Simulation summary

## CaMg2P2 in P-3m1, at 600 K
DFT-r2SCAN results
cubic forces at classical thermal displacements percent of harmonic: 25
four phonon percent of heat carrying phonons scattering: 11
tunnelling percent of conductivity: 5